Mg2Si2As3P (C2, no. 5) by r²SCAN → Mg rms vibrational amplitude per axis at 0 K 6.0 pm, Mg rms vibrational amplitude per axis at 300 K 11.2 pm, Si rms vibrational amplitude per axis at 0 K 4.9 pm, Si rms vibrational amplitude per axis at 300 K 8.7 pm, P rms vibrational amplitude per axis at 0 K 5.1 pm, P rms vibrational amplitude per axis at 300 K 9.1 pm